TaRu2Ge [Fm-3m] by DFT-PBEsol -> conventional cell volume 231.5 Å³, number of atoms in the cell 16, volume per atom 14.47 Å³
VZr3Hf2N6 [P3m1] by DFT-PBE -> conventional cell volume (12 atoms) 137.3 Å³, volume per atom 11.44 Å³
TaNb2N3 [Cm] by MACE-MPA-0 (machine-learned potential) -> conventional cell volume 131.1 Å³, number of atoms in the cell 12
NbTaHf [P3m1] by MACE-MPA-0 (machine-learned potential) -> conventional cell volume 58.51 Å³, number of atoms in the cell 3
Bi2Sr5Te2 [P2_1/c] by r2SCAN+rVV10 -> conventional cell volume (18 atoms) 670.7 Å³, volume per atom 37.26 Å³
AlZnON [Pmc2_1] by DFT-r2SCAN -> conventional cell volume 88.72 Å³, number of formula units Z 2
BiAg2SrBaSb [Imm2] by DFT-PBEsol -> conventional cell volume 714.2 Å³, number of formula units Z 4
NiCo3 [P6_3/mmc] by DFT-r2SCAN -> conventional cell volume 170.2 Å³, number of formula units Z 4
MnMoO5P [C2/c] by r2SCAN+U -> conventional cell volume 393.0 Å³, number of formula units Z 4
anti-CdCl2-type diyttrium carbide by DFT-HSE06 -> conventional cell volume (hexagonal axes, Z = 3) 207.5 Å³
cadmium oxide [Pm-3m] by M06-SX -> conventional cell volume (Z = 1) 24.22 Å³, volume per atom 12.11 Å³
CdPb5Se3Te3 [P3m1] by PBEsol0 -> conventional cell volume (12 atoms) 354.4 Å³
PtNbSe2Te2 [P2/m] by rev-vdW-DF2 -> conventional cell volume 151.2 Å³, number of formula units Z 1
NiRuZr2Si2 [R-3m] by DFT-PBEsol -> conventional cell volume (hexagonal axes) 310.6 Å³, number of atoms in the cell 18
V2TiWSi4 [Pmm2] by DFT-PBEsol -> conventional cell volume (8 atoms) 109.1 Å³
Si [P2/m] by DFT-r2SCAN -> conventional cell volume 179.0 Å³, number of atoms in the cell 8
Ag3In [Pmmm] by DFT-PBEsol -> conventional cell volume (4 atoms) 71.55 Å³
Zn4NiZr5 [P4/mmm] by DFT-r2SCAN -> conventional cell volume (Z = 1) 179.2 Å³
Cd3Be2STe4 [Imm2] by MACE-MPA-0+D3(BJ) (machine-learned potential) -> conventional cell volume 538.0 Å³, number of atoms in the cell 20
Li3ZnSn [R3m] by DFT-PBEsol -> conventional cell volume (hexagonal axes, 15 atoms) 243.0 Å³
Al3GaPAs3 [Cm] by DFT-PBE -> conventional cell volume 366.0 Å³, number of atoms in the cell 16
Ir2RhNi2 [C2/m] by r2SCAN+rVV10 -> conventional cell volume 126.9 Å³, number of formula units Z 2, volume per atom 12.69 Å³
CoTa2S6 [Pm] by r2SCAN+rVV10 -> conventional cell volume 679.0 Å³, number of atoms in the cell 36
GaZn2Rh [P4/mmm] by PET-MAD-S 1.6 (machine-learned potential) -> conventional cell volume 54.85 Å³, number of formula units Z 1, volume per atom 13.71 Å³